First-principles data

According to r²SCAN+U, V3BaO8 [#2] has a Cv(50 K) of 44 J/(mol K), a Cv(100 K) of 103 J/(mol K), a Cv(200 K) of 180 J/(mol K), a Cv(298 K) of 222 J/(mol K), a Cv(600 K) of 272 J/(mol K) and a Cv(1000 K) of 289 J/(mol K).